Computed values

Compound & Space group & Method & Result \\
\hline
Cr2MgTe4 & #227 & r²SCAN+rVV10 & cell volume V 1550 Å³; number of atoms in the cell 56 \\
V3Cr4 & R3m & r²SCAN & cell volume V (hexagonal axes) 267.1 Å³; number of atoms in the cell 21; volume per atom 12.72 Å³ \\